First-principles data

Calculations on Ni3Ti3Te2O16 (Cm) with r2SCAN+U yield a valence-band effective DOS at 300 K of 2.2e+20 per cm³, a valence-band separation Ev1 − Ev2 within the VBM spin channel of 0.24 eV and an energy offset to the valence-band maximum of the other spin channel of 0.54 eV.
Calculations on NH4NiGa2(PO4)3·2H2O (C2/c) with r2SCAN+U yield a valence-band effective DOS at 300 K of 1.8e+20 per cm³, a valence-band separation Ev1 − Ev2 within the VBM spin channel of 0.00 eV and an energy offset to the valence-band maximum of the other spin channel of 0.14 eV.
With r2SCAN meta-GGA, we obtain for PdP3O9 (Cc) a valence-band effective DOS at 300 K of 2.1e+20 per cm³, a valence-band separation Ev1 − Ev2 within the VBM spin channel of 0.00 eV and an energy offset to the valence-band maximum of the other spin channel of 0.75 eV.
Calculations on MgCrF5 (C2/c) with r2SCAN+U yield a valence-band effective DOS at 300 K of 2.2e+20 per cm³, a valence-band separation Ev1 − Ev2 within the VBM spin channel of 0.02 eV and an energy offset to the valence-band maximum of the other spin channel of 1.92 eV.
Calculations on Hg3NpSe2Cl6 (C2/m) with r2SCAN+rVV10 yield a valence-band effective DOS at 300 K of 1.5e+20 per cm³, a valence-band separation Ev1 − Ev2 within the VBM spin channel of 0.01 eV and an energy offset to the valence-band maximum of the other spin channel of 0.55 eV.
Calculations on Pb2VOF6 (C2/c) with r2SCAN+U yield a valence-band effective DOS at 300 K of 5.4e+20 per cm³, a valence-band separation Ev1 − Ev2 within the VBM spin channel of 0.00 eV and an energy offset to the valence-band maximum of the other spin channel of 1.63 eV.
With r2SCAN meta-GGA, we obtain for PtU2S4 (Fdd2) a valence-band effective DOS at 300 K of 2.1e+20 per cm³, a valence-band separation Ev1 − Ev2 within the VBM spin channel of 0.01 eV and an energy offset to the valence-band maximum of the other spin channel of 0.56 eV.
With r2SCAN+U, we obtain for potassium thallium uranium bromide (K2TlUBr6) (C2/m) a valence-band effective DOS at 300 K of 5.3e+20 per cm³, a valence-band separation Ev1 − Ev2 within the VBM spin channel of 0.04 eV and an energy offset to the valence-band maximum of the other spin channel of 2.00 eV.